First-principles data

tetragonal Mg5Y (P4/mmm, #123), (101) face, 10.0 Å slab by DFT (LDA) → WF 3.76 eV